* Ge/Si₀.₇₁₈₇₅Ge₀.₂₈₁₂₅ heterostructure, strained to Si₀.₁₅₆₂₅Ge₀.₈₄₃₇₅ (001): HSE06 + SOC CBO (second layer − the first layer) -0.521 eV, VBO (first layer − the second layer) 0.470 eV, computed bandgap of the first layer 0.710 eV, computed bandgap of the second layer 0.659 eV
* Ge/Zn0.9375Mg0.0625Se on Ge(110): HSE06 + SOC (remark: this method failed a lab check: barrier for electrons) CBO (second layer − the first layer) 0.034 eV
* InAs/Al₀.₃₇₅Ga₀.₆₂₅As₀.₀₆₂₅Sb₀.₉₃₇₅ heterostructure, strained to InP (001): HSE06 + SOC CBO (second layer − the first layer) 1.11 eV, VBO (first layer − the second layer) -0.521 eV, computed bandgap of the first layer 0.319 eV, computed bandgap of the second layer 0.907 eV
* Si₀.₀₉₃₇₅Ge₀.₉₀₆₂₅/Zn₀.₆₈₇₅Cd₀.₃₁₂₅S heterostructure, strained to Ge (110): HSE06 + SOC (remark: this method failed a lab check: barrier for electrons) CBO (second layer − the first layer) -0.162 eV
* In₀.₆₈₇₅Ga₀.₃₁₂₅As₀.₇₅Sb₀.₂₅/InAs₀.₅₆₂₅Sb₀.₄₃₇₅ heterostructure, strained to AlSb (001): HSE06 + SOC (remark: a layer has next to no gap) CBO (second layer − the first layer) 0.135 eV, VBO (first layer − the second layer) -0.112 eV, computed bandgap of the first layer 0.014 eV, computed bandgap of the second layer 0.038 eV
* GaN/Al₀.₁₈₇₅Ga₀.₈₁₂₅N heterostructure, strained to GaN (0001): HSE06 + SOC CBO (second layer − the first layer) 0.202 eV, computed bandgap of the first layer 3.223 eV, computed bandgap of the second layer 3.572 eV
* SrSn₀.₇₅Ge₀.₂₅O₃/K₀.₅Ag₀.₅Ta₀.₇₅Sb₀.₂₅O₃ heterostructure, strained to K₀.₅Ag₀.₅Ta₀.₇₅Sb₀.₂₅O₃ (001): a dielectric-dependent hybrid + SOC (remark: this method failed a lab check: barrier for electrons) CBO (second layer − the first layer) 0.167 eV
* Si₀.₁₂₅Ge₀.₈₇₅/GaAs heterostructure, strained to GaAs (110): HSE06 + SOC (remark: this method failed a lab check: barrier for electrons) CBO (second layer − the first layer) 0.038 eV
* Si₀.₇₁₈₇₅Ge₀.₂₈₁₂₅/Si₀.₅Ge₀.₅ heterostructure, strained to Si₀.₅Ge₀.₅ (110): HSE06 + SOC CBO (second layer − the first layer) 0.135 eV, VBO (first layer − the second layer) -0.136 eV, computed bandgap of the first layer 0.993 eV, computed bandgap of the second layer 0.991 eV
* In₀.₇₅Ga₀.₂₅As/In₀.₆₈₇₅Ga₀.₃₁₂₅As₀.₈₇₅P₀.₁₂₅ heterostructure, strained to InP (001): HSE06 + SOC CBO (second layer − the first layer) 0.074 eV, VBO (first layer − the second layer) 0.072 eV, computed bandgap of the first layer 0.448 eV, computed bandgap of the second layer 0.594 eV
* GaAs/In₀.₃₁₂₅Al₀.₆₈₇₅As₀.₄₃₇₅P₀.₅₆₂₅ heterostructure, strained to GaAs (001): HSE06 + SOC CBO (second layer − the first layer) 0.157 eV, VBO (first layer − the second layer) 0.573 eV, computed bandgap of the first layer 1.304 eV, computed bandgap of the second layer 2.034 eV
* ZnSe₀.₆₂₅Te₀.₃₇₅/Hg₀.₄₃₇₅Mg₀.₅₆₂₅Se heterostructure, strained to Hg₀.₄₃₇₅Mg₀.₅₆₂₅Se (001): HSE06 + SOC CBO (second layer − the first layer) -0.796 eV, VBO (first layer − the second layer) 0.689 eV, computed bandgap of the first layer 1.680 eV, computed bandgap of the second layer 1.573 eV
* Hg₀.₃₁₂₅Zn₀.₆₈₇₅Se/Cd₀.₈₁₂₅Mg₀.₁₈₇₅S₀.₈₁₂₅Te₀.₁₈₇₅ heterostructure, strained to InP (001): HSE06 + SOC CBO (second layer − the first layer) 0.314 eV, VBO (first layer − the second layer) 0.328 eV, computed bandgap of the first layer 1.212 eV, computed bandgap of the second layer 1.854 eV
* InP/In0.625Ga0.375As0.8125P0.1875 on AlAs0.5Sb0.5(001): HSE06 + SOC CBO (second layer − the first layer) -0.298 eV, VBO (first layer − the second layer) -0.362 eV, computed bandgap of the first layer 1.334 eV, computed bandgap of the second layer 0.674 eV
* In₀.₂₅Al₀.₁₈₇₅Ga₀.₅₆₂₅As/Al₀.₆₂₅Ga₀.₃₇₅As₀.₉₃₇₅Sb₀.₀₆₂₅ heterostructure, strained to GaAs (001): HSE06 + SOC CBO (second layer − the first layer) 0.307 eV, VBO (first layer − the second layer) 0.210 eV, computed bandgap of the first layer 1.26 eV, computed bandgap of the second layer 1.78 eV
* In₀.₆₂₅Ga₀.₃₇₅P/GaAs₀.₅P₀.₅ heterostructure, strained to GaAs (001): HSE06 + SOC CBO (second layer − the first layer) 0.247 eV, VBO (first layer − the second layer) -0.258 eV, computed bandgap of the first layer 1.745 eV, computed bandgap of the second layer 1.734 eV
* K₀.₅Ag₀.₅NbO₃/KNbO₃ heterostructure, strained to NdScO₃ (001): a dielectric-dependent hybrid + SOC (remark: this method failed a lab check: barrier for electrons) CBO (second layer − the first layer) -0.082 eV
* Al₀.₁₂₅Ga₀.₈₇₅P/AlP heterostructure, strained to AlP₀.₉₃₇₅Sb₀.₀₆₂₅ (001): HSE06 + SOC CBO (second layer − the first layer) -0.442 eV, VBO (first layer − the second layer) 0.554 eV, computed bandgap of the first layer 2.060 eV, computed bandgap of the second layer 2.173 eV
* Ge/GaAs₀.₈₁₂₅Sb₀.₁₈₇₅ heterostructure, strained to Ge (110): HSE06 + SOC (remark: this method failed a lab check: barrier for electrons) CBO (second layer − the first layer) 0.059 eV
* In₀.₁₂₅Ga₀.₈₇₅Sb/GaSb heterostructure, strained to InAs₀.₆₂₅Sb₀.₃₇₅ (001): HSE06 + SOC CBO (second layer − the first layer) 0.073 eV, VBO (first layer − the second layer) -0.030 eV, computed bandgap of the first layer 0.226 eV, computed bandgap of the second layer 0.268 eV
* In0.5Al0.1875Ga0.3125P/GaAs on GaAs(001): HSE06 + SOC CBO (second layer − the first layer) -0.294 eV, VBO (first layer − the second layer) -0.562 eV, computed bandgap of the first layer 2.160 eV, computed bandgap of the second layer 1.304 eV
* Si₀.₂₅Ge₀.₇₅/Si₀.₇₈₁₂₅Ge₀.₂₁₈₇₅ heterostructure, strained to Si₀.₅₆₂₅Ge₀.₄₃₇₅ (110): HSE06 + SOC CBO (second layer − the first layer) -0.245 eV, VBO (first layer − the second layer) 0.478 eV, computed bandgap of the first layer 0.773 eV, computed bandgap of the second layer 1.01 eV
* Si0.3125Ge0.6875/Si0.125Ge0.875 on Si0.15625Ge0.84375(001): HSE06 + SOC CBO (second layer − the first layer) 0.148 eV, VBO (first layer − the second layer) -0.134 eV, computed bandgap of the first layer 0.844 eV, computed bandgap of the second layer 0.858 eV
* Ca0.5Pb0.5Hf0.5Sn0.5O3/PbTiO3 on PbTiO3(001): a dielectric-dependent hybrid + SOC (remark: this method failed a lab check: barrier for electrons) CBO (second layer − the first layer) -1.912 eV